r2SCAN and r2SCAN+rVV10 run on Mg2CdZn2Se5 in Imm2, #44 (remark: signs depend on the cell's orientation) finished: ions' part of the Pockels coefficient (r13) = 0.33 pm/V, ions' part of the Pockels coefficient (r51) = 0.25 pm/V, ions' part of the Pockels coefficient (r23) = 0.01 pm/V, ions' part of the Pockels coefficient (r42) = -0.01 pm/V, ions' part of the Pockels coefficient (r33) = 0.09 pm/V
r2SCAN run on Ca2MgSi2O7 in P-421m, #113 (remark: signs depend on the cell's orientation) finished: ions' part of the Pockels coefficient (r41) = 0.09 pm/V, ions' part of the Pockels coefficient (r63) = 0.06 pm/V
r2SCAN and r2SCAN+rVV10 run on COS in R3m, #160 (remark: signs depend on the cell's orientation) finished: ions' part of the Pockels coefficient (r51) = 2.14 pm/V, ions' part of the Pockels coefficient (r13) = -0.40 pm/V, ions' part of the Pockels coefficient (r22) = 0.05 pm/V, ions' part of the Pockels coefficient (r33) = 0.21 pm/V
r2SCAN and r2SCAN+rVV10 run on Ba2MgBiSb in Cmc21, #36 (remark: signs depend on the cell's orientation) finished: ions' part of the Pockels coefficient (r23) = 1.42 pm/V, ions' part of the Pockels coefficient (r42) = 0.87 pm/V, ions' part of the Pockels coefficient (r33) = -1.50 pm/V, ions' part of the Pockels coefficient (r13) = 0.72 pm/V, ions' part of the Pockels coefficient (r51) = 0.15 pm/V
r2SCAN run on CuBeGaSe3 in Cm, #8 (remark: signs depend on the cell's orientation) finished: ions' part of the Pockels coefficient (r33) = 0.19 pm/V, ions' part of the Pockels coefficient (r11) = 0.34 pm/V, ions' part of the Pockels coefficient (r31) = -0.37 pm/V, ions' part of the Pockels coefficient (r53) = -0.34 pm/V, ions' part of the Pockels coefficient (r21) = -0.28 pm/V, ions' part of the Pockels coefficient (r62) = -0.07 pm/V
r2SCAN and r2SCAN+rVV10 run on MgGaAlSe4 in I-4, #82 (remark: signs depend on the cell's orientation) finished: ions' part of the Pockels coefficient (r63) = 0.05 pm/V, ions' part of the Pockels coefficient (r41) = 0.01 pm/V, ions' part of the Pockels coefficient (r13) = -0.03 pm/V, ions' part of the Pockels coefficient (r51) = -0.16 pm/V
r2SCAN run on Zr3O3N2 in Cm, #8 (remark: signs depend on the cell's orientation) finished: ions' part of the Pockels coefficient (r23) = -1.87 pm/V, ions' part of the Pockels coefficient (r53) = 1.29 pm/V, ions' part of the Pockels coefficient (r31) = 0.68 pm/V, ions' part of the Pockels coefficient (r62) = -0.90 pm/V, ions' part of the Pockels coefficient (r11) = -0.90 pm/V, ions' part of the Pockels coefficient (r42) = -0.88 pm/V
r2SCAN run on Li10B14O25Cl2 in F23, #196 (remark: signs depend on the cell's orientation) finished: ions' part of the Pockels coefficient (r41) = -0.44 pm/V
r2SCAN and r2SCAN+rVV10 run on W2MoTe6 in P-6m2 (remark: signs depend on the cell's orientation) finished: ions' part of the Pockels coefficient (r22) = 0.03 pm/V
r2SCAN run on Cu2BeGeS4 in I-42m, #121 (remark: signs depend on the cell's orientation) finished: ions' part of the Pockels coefficient (r41) = -0.31 pm/V, ions' part of the Pockels coefficient (r63) = 0.03 pm/V
r2SCAN run on CaBiO3 in R3, #146 (remark: signs depend on the cell's orientation) finished: ions' part of the Pockels coefficient (r33) = 11.9 pm/V, ions' part of the Pockels coefficient (r13) = 8.09 pm/V, ions' part of the Pockels coefficient (r51) = 3.44 pm/V, ions' part of the Pockels coefficient (r22) = 1.78 pm/V, ions' part of the Pockels coefficient (r11) = 0.49 pm/V, ions' part of the Pockels coefficient (r41) = -0.92 pm/V
r2SCAN and r2SCAN+rVV10 run on Ge(BF4)2 in C2, #5 (remark: signs depend on the cell's orientation) finished: ions' part of the Pockels coefficient (r61) = 6.37 pm/V, ions' part of the Pockels coefficient (r41) = -5.37 pm/V, ions' part of the Pockels coefficient (r43) = 5.35 pm/V, ions' part of the Pockels coefficient (r63) = -2.45 pm/V, ions' part of the Pockels coefficient (r32) = 1.73 pm/V, ions' part of the Pockels coefficient (r22) = 2.00 pm/V